First-principles data

When Mg-doped CuGaSe2 (10^20.2 cm⁻³) grown at 950 °C with an anion share of 1 and a Cu share of 1 is calculated with r²SCAN, the acceptor level is 0.0408 eV.